Simulation summary

PBEsol predicts that Sr2HfSnO6 [Fm-3m] has a unit-cell volume of 544.5 Å³ and a number of atoms in the cell of 40.